{"compound": "CaGe2Li", "space_group": "No. 62", "method": "ab initio molecular dynamics (r2SCAN, at a learned potential's melting point)", "remark": "with its light atoms made heavier", "mean atomic D_liq at the calculated Tm (ab initio MD) [10⁻⁵ cm²/s]": 1.4}